Simulation summary

Within DFT (r2SCAN), La4CoCl5 (#12) is found to have a shortest interatomic distance of 2.384 Å.